Calculations on rhombohedral cadmium zirconate (space group R3c, rhombohedral) (temperature: 300) with r²SCAN yield a Γ_4ph/Γ_total of heat-carrying phonons at 300 K (r2SCAN, BTE) of 10 % and a phonon mean free path at 50% cumulative lattice thermal conductivity at 300 K (BTE, r2SCAN) of 49.4 nm. Calculations on RbVO3 (space group Pbcm) with r2SCAN+rVV10 yield a mass per unit volume of 3.68 g/cm^3, a formation energy with respect to competing phases of -20 meV/atom and a cohesive energy of the solid of 5.44 eV atom⁻¹. Calculations on cubic AsP3Sc4 (space group Pm-3m, cubic) with PET-OMAD-S (machine-learned potential) yield a polycrystalline transverse sound velocity of 3.804 km s⁻¹ and a Θ_D (elastic) of 474.0 K. With r²SCAN, we obtain for orthorhombic Cu3Mg5Sb5 (space group Imm2, orthorhombic) a magnetic moment of 0.00 μB per atom. Calculations on HfZrGeSi (space group P4/mmm) with GGA-PBEsol yield a C13 of 36.61 GPa, a C33 of 296.1 GPa, a C44 of 22.00 GPa, an orientationally averaged unscreened plasma frequency of 2.587 eV, an ab-plane unscreened plasma frequency of 2.601 eV and a directionally averaged resistivity–mean free path product of 36.19 10⁻¹⁶ Ω m². Calculations on orthorhombic B2Fe3Rh (space group Fmm2, orthorhombic) with r²SCAN yield a mass per unit volume of 8.25 g/cm^3, a formation energy with respect to competing phases of 55 meV/atom, a cohesive energy of the solid of 5.53 eV atom⁻¹ and an electronic density of states at the Fermi level N(E_F) of 0.51 per eV per atom. With PBEsol+D3, we obtain for a sheet of β-indium monoselenide (2 layers) a cleavage energy of 0.40 J/m2. Calculations on rhombohedral FNa3O3Se (space group R3m, rhombohedral) with r²SCAN yield a mass per unit volume of 3.39 g/cm^3 and a cohesive energy of the solid of 3.82 eV atom⁻¹.